{"compound": "monoclinic CsRb2UBr6", "space_group": "P21/c", "method": "r2SCAN+U", "total spin moment [μB per formula unit]": 3.0}
{"compound": "monoclinic copper molybdate (CuMoO4)", "space_group": "P21/c", "method": "r2SCAN+U", "total spin moment [μB per formula unit]": 0.00}
{"compound": "monoclinic Ti3CoZn", "space_group": "P21/m", "method": "r2SCAN", "total spin moment [μB per formula unit]": 0.00}
{"compound": "Sr2FeN2", "space_group": "I4/mmm", "method": "r2SCAN", "total spin moment [μB per formula unit]": 4.0}
{"compound": "orthorhombic Li2CuFeF7", "space_group": "Imma", "method": "PBE+U", "remark": "another spin order may be lower", "total spin moment [μB per formula unit]": 4.00}
{"compound": "monoclinic TiNbSe4", "space_group": "Cm", "method": "r2SCAN+rVV10", "remark": "the magnetic order is undecided", "total spin moment [μB per formula unit]": 1.03}
{"compound": "TiPt2Al4", "space_group": "R-3m", "method": "WC", "remark": "other calculations of this phase find no net moment", "total spin moment [μB per formula unit]": 0.73}
{"compound": "tetragonal Pd4Au3Ga", "space_group": "I4/mmm", "method": "r2SCAN+rVV10", "total spin moment [μB per formula unit]": 0.00}
{"compound": "orthorhombic SmInS3", "space_group": "Pmc21", "method": "r2SCAN+rVV10", "remark": "4f moments left out", "total spin moment [μB per formula unit]": 0.00}
{"compound": "monoclinic Am5V2O12", "space_group": "C2/m", "method": "r2SCAN+U", "total spin moment [μB per formula unit]": 29.00}
{"compound": "ZnBeGe2N4", "space_group": "Pmm2", "method": "r2SCANh", "total spin moment [μB per formula unit]": 0.00}
{"compound": "SnVN2F2", "space_group": "Pm", "method": "LDA+U", "remark": "another spin order may be lower", "total spin moment [μB per formula unit]": 1.00}
{"compound": "rhombohedral RbPb2SbTe", "space_group": "R3m", "method": "r2SCAN+rVV10", "total spin moment [μB per formula unit]": 0.00}
{"compound": "monoclinic Si2PS3", "space_group": "P2/m", "method": "HSE06+D3", "total spin moment [μB per formula unit]": 0.00}
{"compound": "NaCrGe2O6 pyroxene", "method": "r2SCAN+U", "total spin moment [μB per formula unit]": 3.0}
{"compound": "SrRhPdO6", "space_group": "P312", "method": "vdW-DF-cx", "total spin moment [μB per formula unit]": 0.00}